First-principles data

| compound | symmetry | functional | calculated E$_{g}$ [eV] |
|---|---|---|---|
| scandium nickel boride Sc$_{2}$Ni$_{5}$B$_{4}$ | C2 | r2SCAN | 0.0 |
| Sc2I2Br | C2/m | HSE06 | 1.0 |